DFT results

[r2SCAN+rVV10] Ba2GdCl7 (space group P21/c), (102) surface, ending in 2 Cl over Cl: magnetization integrated within the sphere around each topmost Gd atom = 6.94 Bohr magnetons
[r2SCAN+DMFT at 600 K] Mg₂VO₃ (space group P-3m1, No. 164), double counting: following, kelvin: 600: magnetic-ion share of the DMFT DOS at the gap edge where that share is smaller (0 if gapless or if a wide band sets the gap) = 92 %